Calculated properties

When CuScS2(11-20) covered by molybdenum disilicide (101) is calculated with r2SCAN+rVV10 (remark: this method failed a lab check: work of separation), the work of separation is 1.46 J/m².